Computed values

wurtzite beryllium monoxide (No. 186), [1-100] axis strained by +3.6%, remaining dimensions unchanged by DFT (PBEsol) → computed smallest direct gap 7.094 eV [measured: unstrained BeO (P63mc): band gap 10.6 eV]
Ti8Si (I4/mmm) by r2SCAN meta-GGA → resistivity times mean free path along worst axis 12.8 ×10⁻¹⁶ Ω m²
BiIn2S4 (No. 126), (100) slab by r2SCAN+rVV10 → surface energy 0.37 J/m2
Pt2GeSi (Pmc21) by r2SCAN meta-GGA → absorption of a small sphere in water (400 to 700 nm) 11 μm²/μm³, absorption of a small sphere in water (700 to 1350 nm) 7.1 μm²/μm³
manganese(II) selenate (No. 62) by r2SCAN+U → magnetic moment 0.00 μB/atom
Zn3Se2S (No. 9), F-on-S substitution, in the growth limit that most favours this defect by r2SCAN with HSE06 band edges → formation energy with Fermi level in mid gap 1.04 eV
Li4Sr3Sb4 (No. 71), n-type carriers by HSE06 + SOC → Seebeck coefficient at 300 K (doping 1e+18 per cm³) -20 μV/K, Seebeck coefficient at 300 K (doping 1e+19 per cm³) -24 μV/K, Seebeck coefficient at 300 K (doping 1e+20 per cm³) -46 μV/K, Seebeck coefficient at 300 K (doping 1e+21 per cm³) -13 μV/K
IrSbAs (No. 14) by r2SCAN meta-GGA → computed band gap 0.96 eV [measured: IrSbAs (phase not stated): band gap 0.4 eV (ceramic, approximate thermal gap, sintered sample, data up to 800 K, resistivity versus temperature)]
LuMg2Cr3S8 (No. 166) by r2SCAN meta-GGA → formation energy -1.44 eV/atom
LaSc2Zn (No. 123) by r2SCAN meta-GGA → volume 24.4 Å³/atom
Er2CuGe4O12 (No. 2) by r2SCAN meta-GGA (remark: 4f levels left out; 4f moments left out) → gap slope with pressure 10.2 meV/GPa, computed gap slope with log volume -0.96 eV, log moment slope with log volume 0.03, hydrostatic bulk modulus 94.4 GPa
4H-carborundum, P interstitial migration, singly negative by CCSD(T) embedded in RPA+ (remark: this method missed its lab check) → migration barrier (within the (0 0 1) plane) 1.30 eV
Ru11Si5 (No. 221) by HSE06 hybrid DFT → computed band gap 0.00 eV
K3AcBr6 (P21/c) by r2SCAN+rVV10 → field gradient Vzz (Ac) 3.75 ×10²¹ V/m², field gradient's asymmetry (Ac) 0.49
Zn2GeSiN4 (I-42m) by r2SCAN meta-GGA (remark: signs depend on the cell's orientation) → piezoelectric stress coefficient (e14) -0.33 C/m², piezoelectric stress coefficient (e36) -0.32 C/m²
pectolite (NaCa2Si3O8(OH)), Si interstitial by r2SCAN with HSE06 band edges → transition level above valence band (+4/+2) 3.00 eV, transition level below conduction band (+4/+2) 3.76 eV, transition level above valence band (+2/+1) 4.56 eV, transition level below conduction band (+2/+1) 2.20 eV, transition level above valence band (+1/0) 4.57 eV, transition level below conduction band (+1/0) 2.19 eV
Pb4SnSe2Te3 (No. 44), (010) plane strained biaxially by +3% by HSE06 hybrid DFT → lattice constant a 4.609 Å, lattice constant b 6.351 Å, lattice constant c 23.12 Å, density 7.302 g/cm³, mean distance to the nearest neighbour 3.069 Å, shortest distance from Sn to its first shell of neighbours 3.084 Å
C14H10BrNO2 (No. 9) by r2SCAN+rVV10 → energy above hull 256 meV/atom, cohesive energy 5.24 eV/atom, density 1.69 g/cm³
Cs2LiRhBr6 (P-3m1) by r2SCAN+rVV10 → mean Bader basin volume (Cs) 37.2 Å³, mean Bader basin volume (Li) 3.6 Å³, mean Bader basin volume (Rh) 14.6 Å³, mean Bader basin volume (Br) 34.8 Å³
Au4HgP10 (No. 160) by r2SCAN meta-GGA → plasma frequency 2.84 eV, rms Fermi velocity 3.70 ×10⁵ m/s, resistivity times mean free path 24.2 ×10⁻¹⁶ Ω m², lowest plasma frequency 2.77 eV, highest plasma frequency 2.87 eV, resistivity times mean free path along best axis 23.4 ×10⁻¹⁶ Ω m²
SrMgGe3 (No. 63), (110) slab, 8.5 Å thick layer by r2SCAN+rVV10 → computed band gap 0.00 eV
Tl3VF6 (No. 166) by r2SCAN+U → sizes of spin moments (with spin-orbit coupling, V) 1.54 μB, net spin moment (with spin-orbit coupling) 2.00 μB per formula unit
Sr3Au6Ge2Si (No. 164) by r2SCAN meta-GGA → mean Bader basin volume (Sr) 20.0 Å³, mean Bader basin volume (Au) 28.1 Å³, mean Bader basin volume (Ge) 29.3 Å³, mean Bader basin volume (Si) 10.5 Å³
V3Ge (No. 123) by r2SCAN + SOC → magnetic anisotropy energy 0.0072 meV per magnetic atom
BaPuTiO6 (No. 163) by r2SCAN+U → other spins edge below the valence band top 0.78 eV, other spins edge above the conduction band bottom 0.77 eV
In3Ga4P6As (No. 160), (0001) plane strained biaxially by +2% by HSE06 hybrid DFT → computed band gap 1.28 eV
Zr3S (No. 63), (010) slab, 10.0 Å thick layer by r2SCAN+SOC → density of states within about 0.2 eV of the Fermi level 0.954 states/eV per atom
P-3m1 Ba3MgNb2O9(10-12) on I-4 Cu2ZnGeTe4(100) by r2SCAN+rVV10 → work of separation 0.76 J/m², shortest distance across 1.84 Å, interface dipole -0.57 eV
CuOsF7 (Imma) by r2SCAN shifted to the HSE06 gap → refractive index at 589 nm (along a) 1.66, refractive index at 589 nm (along b) 1.66, refractive index at 589 nm (along c) 1.64
Ni2IrPt (No. 123) by r2SCAN meta-GGA → states at the Fermi level per eV per atom of its element (Ni 3d) 0.71, states at the Fermi level per eV per atom of its element (Ir 5d) 0.95, states at the Fermi level per eV per atom of its element (Pt 5d) 0.44
HfTiFe2 (P4/mmm) by r2SCAN meta-GGA → field gradient Vzz (Hf) -1.51 ×10²¹ V/m², field gradient's asymmetry (Hf) 0.00, quadrupole coupling size (Hf) 123 MHz, highest NQR line (Hf) 26.4 MHz, field gradient Vzz (Ti) -0.10 ×10²¹ V/m², field gradient's asymmetry (Ti) 0.00
YTaN2O (No. 26) by DFT (PBEsol) (remark: doubtful) → electron effective mass 1.02 m_e